First-principles data

Mn2InC2 in No. 65 | BEEF-vdW (remark: not the ground state) | unit cell volume: 121.8 Å³ | number of atoms in the cell: 10 | volume per atom: 12.18 Å³
RuNi2Cu in No. 187 | PBEsol | unit cell volume: 46.09 Å³ | number of formula units Z: 1